Calculations on Y2GeSe [R-3m] with r2SCAN+rVV10 yield a resistivity times mean free path along worst axis of 76.9 ×10⁻¹⁶ Ω m². With r²SCAN, we obtain for CaCuSb₂ [No. 129] a resistivity times mean free path along worst axis of 44.8 ×10⁻¹⁶ Ω m². Calculations on PdGe13Si17P [P1] with r²SCAN yield a resistivity times mean free path along worst axis of 324 ×10⁻¹⁶ Ω m². With r²SCAN, we obtain for GaHf6N3 [P21/m] a resistivity times mean free path along worst axis of 52.2 ×10⁻¹⁶ Ω m². With r2SCAN+rVV10, we obtain for SmAuBi₂ [No. 129] a resistivity times mean free path along worst axis of 29.6 ×10⁻¹⁶ Ω m². Calculations on Ca₃Cu₂Zn₉ [No. 71] with r²SCAN yield a resistivity times mean free path along worst axis of 18.4 ×10⁻¹⁶ Ω m². With r²SCAN, we obtain for LaMnAs₂ [No. 139] a resistivity times mean free path along worst axis of 74.4 ×10⁻¹⁶ Ω m². Calculations on Ag2BiSbSe4 [I-4m2] with r²SCAN yield a resistivity times mean free path along worst axis of 563 ×10⁻¹⁶ Ω m².